Computed values

Cs₃Nb₂Cl₁₅ (P1̄), temperature: 300, bands: hse06, carriers: holes, doping: 19 | AMSET (r2SCAN's bands fitted to HSE06's, with spin-orbit coupling) | p-type Seebeck coefficient S (10¹⁹ cm⁻³, 300 K, AMSET): 504 μV/K
rock-salt AgCl (Fm-3m), temperature: 300, carriers: holes, doping: 19 | AMSET in r2SCAN with spin-orbit coupling | p-type Seebeck coefficient S (10¹⁹ cm⁻³, 300 K, AMSET): 496 μV/K
RbSmSe₂ (R3̄m) | AMSET in r2SCAN with spin-orbit coupling | p-type Seebeck coefficient S (10¹⁹ cm⁻³, 300 K, AMSET): 243 μV/K
BaPtPH (P213), temperature: 300, carriers: holes, doping: 19 | AMSET in r2SCAN with spin-orbit coupling | p-type Seebeck coefficient S (10¹⁹ cm⁻³, 300 K, AMSET): 466 μV/K